{"compound": "Cu1 Ta2", "space_group": "I4/mmm", "method": "DFT-HSE06", "unit cell volume (6 atoms) [Å³]": 96.64}
{"compound": "4H-SiC", "space_group": "P63mc", "method": "DFT-r2SCAN", "unit cell volume [Å³]": 82.64, "number of atoms in the cell": 8}
{"compound": "ordered Li0.5Na0.5PbBr2Cl", "space_group": "P1", "method": "PET-OMat-S+D3(BJ) (machine-learned potential)", "unit cell volume [Å³]": 290.5, "number of atoms in the cell": 10, "volume per atom [Å³]": 29.05}
{"compound": "Bi1 Co1 Zr3", "space_group": "P2_1/m", "method": "DFT-HSE06", "unit cell volume (10 atoms) [Å³]": 210.0, "volume per atom [Å³]": 21.00}
{"compound": "Co2 Mn1 Pb2 Ru1", "space_group": "P-3m1", "method": "PET-OMat-S (machine-learned potential)", "unit cell volume (6 atoms) [Å³]": 95.12}
{"compound": "Ag1 Li1 Sb2 Sr2", "space_group": "P-6m2", "method": "r2SCAN+D4", "unit cell volume (6 atoms) [Å³]": 168.6}
{"compound": "LiBa3Pd", "space_group": "P63/mmc", "method": "r2SCAN+rVV10", "unit cell volume (Z = 2) [Å³]": 461.2, "volume per atom [Å³]": 46.12}
{"compound": "ordered BeGeP0.5As1.5", "space_group": "C2", "method": "DFT-r2SCAN", "unit cell volume (16 atoms) [Å³]": 306.7}
{"compound": "Al3 As1 P2", "space_group": "P3m1", "method": "DFT-PBE", "unit cell volume [Å³]": 130.3, "number of formula units Z": 1}
{"compound": "Ga3 O6 Sc1", "space_group": "R-3", "method": "r2SCAN+D3(BJ)", "unit cell volume (hexagonal axes) [Å³]": 625.3, "number of formula units Z": 6}
{"compound": "C1 N1 Ta2", "space_group": "P-6m2", "method": "DFT-PBEsol", "unit cell volume (4 atoms) [Å³]": 43.72}
{"compound": "Ga3 In2 N4 Sb1", "space_group": "R3m", "method": "DFT-r2SCAN", "unit cell volume (hexagonal axes, 30 atoms) [Å³]": 497.7}